DFT results

crystal; symmetry; functional; remark; result
Y₇CuIr₁₆O₄₈ (yttrium copper iridium oxide); P31m, no. 157; DFT (r2SCAN); -; volume of the conventional unit cell (72 atoms) 884.2 Å³
Hg₇Cd₂₄PdTe₃₂ (mercury cadmium palladium telluride); Cmm2, no. 35; r2SCAN+rVV10; -; "cell volume V 4401 Å³; number of atoms in the cell 128"
Zr5N2; C2/c; DFT (r2SCAN); -; "conventional cell volume 485.5 Å³; number of formula units Z 4"
Ca3Y2Sb4; Cmcm; DFT (r2SCAN); -; "unit cell volume 1105 Å³; number of formula units Z 4"
CaPbSn2Te4; Cmmm; DFT (PBEsol); -; conventional cell volume (16 atoms) 511.4 Å³
RbKTl₂Cl₄ (rubidium potassium thallium chloride); P2/m, no. 10; r2SCAN+SOC; -; "volume of the unit cell 267.5 Å³; number of formula units Z 1"
Sc-Hf-Os compound ScHfOs₂; Fm3̄m, no. 225; DFT (r2SCAN); -; unit-cell volume (Z = 4) 267.0 Å³
dimagnesium silicate; P3̄m1, no. 164; hybrid DFT (HSE06); -; unit-cell volume (Z = 2) 146.0 Å³
SrInGaSe₄ (strontium indium gallium selenide); I222, no. 23; rMS-RPBEl; -; "cell volume (Z = 2) 415.4 Å³; volume per atom 29.67 Å³"
calcium metagermanate perovskite; Pnma, no. 62; BLYP; -; "cell volume 222.6 Å³; number of atoms in the cell 20"
Na₄CaSb₂ (sodium calcium antimonide); R3̄m, no. 166; DFT (r2SCAN); -; "unit cell volume (hexagonal axes) 597.9 Å³; number of atoms in the cell 21; volume per atom 28.47 Å³"
Sr₅Nb₄O₁₅ (strontium niobium oxide); P3̄m1, no. 164; DFT (r2SCAN); -; "conventional cell volume (24 atoms) 320.4 Å³; volume per atom 13.35 Å³"
U-Zr compound U₂Zr; P6/mmm, no. 191; PET-OMat-S (machine-learned potential); -; "unit-cell volume (Z = 1) 62.86 Å³; volume per atom 20.95 Å³"
InPbS (indium lead sulfide); R3̄m, no. 166; rev-vdW-DF2; -; volume of the conventional unit cell (hexagonal axes, Z = 6) 524.4 Å³
MnBeSeS; Pmm2, no. 25; DFT (PBEsol); not the ground state; "conventional cell volume 75.72 Å³; number of atoms in the cell 4; volume per atom 18.93 Å³"
LaMnFeGe₂ (lanthanum manganese iron germanide); I4̄m2, no. 119; PET-OMat-S (machine-learned potential); -; "cell volume V 181.3 Å³; number of atoms in the cell 10"
Zn₅SSe₄; R3m, no. 160; Stillinger-Weber (force field); -; unit-cell volume (hexagonal axes, 30 atoms) 666.3 Å³
Zr-Au-Cu compound ZrAuCu; P6̄m2, no. 187; DFT (r2SCAN); -; volume of the unit cell (3 atoms) 50.82 Å³
Mg2PbSi; P63/mmc; DFT (PBEsol); -; "conventional cell volume 195.2 Å³; number of atoms in the cell 8"
VNbTiHfO₈; Cm, no. 8; DFT (PBE); -; "cell volume V 306.0 Å³; number of atoms in the cell 24"
La-Au-In compound La₂Au₂In; P4/mbm, no. 127; DFT (r2SCAN); -; "unit cell volume (Z = 2) 267.5 Å³; volume per atom 26.75 Å³"
C₁₈H₁₄O₂S₂; P1̄, no. 2; PET-MAD-S 1.6+D3(BJ) (machine-learned potential); -; "unit cell volume 370.2 Å³; number of atoms in the cell 36"
Tl2HfO3; F-43m; DFT (r2SCAN); -; volume of the conventional unit cell (Z = 24) 3260 Å³
Ba3Al3Ge2SbO14; P321; DFT (r2SCAN); -; unit cell volume (Z = 1) 326.4 Å³